Simulation summary

| compound | space group | system | method | electronic specific-heat coefficient γ [mJ/(mol K²)] |
|---|---|---|---|---|
| HfNiSi$_{2}$ | P4/nmm | (100) facet, 3.7-Å-thick slab | PBEsol+DMFT | 8.500 |
| Ti$_{2}$CoAl$_{5}$ | P4/mmm | - | PBEsol+DMFT | 20.768 |
| Ti2ZnGa3 | R-3m | - | PBEsol+DMFT | 10.644 |
| Co$_{9}$Cu$_{2}$Pd | Immm | - | PBEsol+DMFT | 361.9 |